Calculated properties

[PBEsol] HgZnTe2 (R3m): volume of the unit cell (hexagonal axes, 12 atoms) = 374.2 Å³
[r2SCAN] ThSiSe (P4/nmm): volume of the unit cell (Z = 2) = 143.2 Å³, volume per atom = 23.87 Å³
[HSE12s] CaTi2Ir2 (I4/mmm): cell volume V = 192.0 Å³, number of atoms in the cell = 10
[r2SCAN+D3(BJ)] MgZn3S4 (R3m): volume of the unit cell (hexagonal axes) = 480.0 Å³, number of formula units Z = 3
[PBEsol] PdNiGe2 (Pmn21): cell volume V (Z = 2) = 116.4 Å³, volume per atom = 14.55 Å³
[PBEsol] Pt6GeSi2 (P-6): conventional cell volume (Z = 1) = 131.7 Å³
[r2SCAN+rVV10] TlInBr4Cl2 (C2/m): conventional cell volume = 961.9 Å³, number of formula units Z = 4
[r2SCAN0] PbSiO3 (P2/c): unit cell volume = 889.2 Å³, number of formula units Z = 12
[r2SCAN] Na2IrCuH6 (P-3m1): unit-cell volume = 113.4 Å³, number of formula units Z = 1
[LDA] CdZnS2 (P3m1): volume of the unit cell = 85.65 Å³, number of formula units Z = 1, volume per atom = 21.41 Å³
[revPBE0] PbSnS2 (R3m): volume of the conventional unit cell (hexagonal axes) = 338.6 Å³, number of atoms in the cell = 12
[SCAN] hexagonal close-packed Tc: cell volume V = 28.17 Å³, number of atoms in the cell = 2
[rMS-RPBEl] chalcopyrite AgAlS2 (I-42d): conventional cell volume (16 atoms) = 347.1 Å³
[PET-OMAD-S+D3(BJ) (machine-learned potential)] Ga5P2As3 (Imm2): unit cell volume (20 atoms) = 419.2 Å³, volume per atom = 20.96 Å³
[r2SCAN0] BiSbTeSe2 (R3m): cell volume (hexagonal axes, Z = 3) = 459.3 Å³
[PBEsol] In2PO5 (P-1): unit cell volume (Z = 2) = 200.7 Å³
[r2SCAN+D3(BJ)-ATM] BaAu3TlIn2 (Pm): cell volume V (14 atoms) = 344.7 Å³
[MACE-MPA-0 (machine-learned potential)] Sr3InO (P63/mmc): unit-cell volume (10 atoms) = 291.1 Å³, volume per atom = 29.11 Å³
[r2SCAN+U] NaYCoWO6 (P21): unit cell volume (Z = 2) = 230.2 Å³
[r2SCAN] CsAg2I3 (Cmcm): volume of the unit cell (Z = 4) = 908.2 Å³
[PET-MAD-S 1.6 (machine-learned potential)] La2Pt4InCd3 (P-4m2): conventional cell volume (10 atoms) = 220.0 Å³
[rev-vdW-DF2] Lu2TeS2 (R-3m): unit-cell volume (hexagonal axes) = 403.4 Å³, number of formula units Z = 3, volume per atom = 26.89 Å³
[PBE+D3(BJ)] W2MoReS8 (P-6m2): unit-cell volume = 206.8 Å³, number of formula units Z = 1
[r2SCAN] La2RhPtGa6 (Amm2): cell volume V (20 atoms) = 398.7 Å³